Q: What does r2SCAN give for Zr5VAu2 [P-4m2] (remark: not the ground state)?
A: The lowest optical phonon at the zone centre (negative if imaginary) is 86.57 cm⁻¹.

Task: estimate the HSE06 result for Bi2Mn2Eu [P-3m1, #164] (remark: not the ground state).
Answer: formation energy -0.50 eV/atom